Simulation summary

When Gd2SiBr2 (space group P-3m1) is calculated with r²SCAN+rVV10, the E_hull is 0.0 meV atom⁻¹, the E_coh is 4.82 eV/atom and the ρ_calc is 5.69 g cm⁻³. When Ba4Ti3O10 (space group I4/mmm) is calculated with r²SCAN, the E_hull is 7 meV atom⁻¹, the E_coh is 6.33 eV/atom and the ρ_calc is 6.03 g cm⁻³. When SnF4 (space group P21/c) is calculated with r²SCAN+rVV10, the E_hull is 30 meV atom⁻¹, the E_coh is 4.05 eV/atom, the ρ_calc is 4.83 g cm⁻³ and the ΔEf with SOC is -2.638 eV/atom. Experimentally, SnF4 (I4/mmm) has a cohesive energy of 3.69 eV per atom (heats of formation) and a formation enthalpy of -2.463 eV/atom (298.15 K). Experimentally, SnF4 (tetragonal, I4/mmm) has a density of 4.78 g/cm³. We ran r²SCAN on Li2CaGeO4 (space group I-42m) and found that its E_hull is 0.0 meV atom⁻¹, its E_coh is 5.01 eV/atom and its ρ_calc is 3.66 g cm⁻³. We ran r²SCAN+rVV10 on Rb3Y2BiSe6 (space group C2/m) and found that its E_hull is 0.0 meV atom⁻¹, its E_coh is 4.16 eV/atom, its ρ_calc is 5.04 g cm⁻³ and its ΔEf with SOC is -1.641 eV/atom. We ran r²SCAN+U+rVV10 on Cs2MnCl5 (space group I4mm) and found that its E_hull is 25 meV atom⁻¹ and its ρ_calc is 3.17 g cm⁻³. When La5Rh2O12 (space group C2/m) is calculated with r²SCAN, the E_hull is 0.0 meV atom⁻¹, the E_coh is 6.19 eV/atom and the ρ_calc is 6.26 g cm⁻³. We ran r²SCAN+rVV10 on LaAgSnTe3 (space group P2_1/m) and found that its E_hull is 41 meV atom⁻¹, its E_coh is 3.94 eV/atom, its ρ_calc is 6.58 g cm⁻³ and its ΔEf with SOC is -0.865 eV/atom. We ran r²SCAN+rVV10 on KAlPo2 (space group I4/mcm) and found that its E_hull is 0.0 meV atom⁻¹, its E_coh is 3.11 eV/atom, its ρ_calc is 5.90 g cm⁻³ and its ΔEf with SOC is -0.618 eV/atom. We ran r²SCAN on K3La(BO3)2 (space group Pnnm) and found that its E_hull is 0.0 meV atom⁻¹, its E_coh is 5.65 eV/atom and its ρ_calc is 3.24 g cm⁻³. When MgZnTe2 (space group R3m) is calculated with r²SCAN+rVV10, the E_hull is 24 meV atom⁻¹, the E_coh is 2.88 eV/atom, the ρ_calc is 4.66 g cm⁻³ and the ΔEf with SOC is -0.748 eV/atom. When C7H13EuN2O12 (space group P-1) is calculated with r²SCAN+rVV10, the E_hull is 113 meV atom⁻¹, the E_coh is 4.75 eV/atom and the ρ_calc is 2.47 g cm⁻³.